crystal & space group & functional & result \\
\hline
LaAu & Cmcm & PET-OMat-S (machine-learned potential) & volume of the unit cell (Z = 4) 223.5 Å³ \\
PdAuSnSb & P3m1 & N12 & volume of the unit cell (4 atoms) 85.80 Å³ \\